PET-OMat-S (machine-learned potential) gives Cu3Ag3In2 (space group R-3m) (+3% biaxial strain in the (10-10) plane) an E_strained − E_unstrained of 8.923 meV/atom and a mean in-plane normal stress in the tension-positive convention of 2.868 GPa.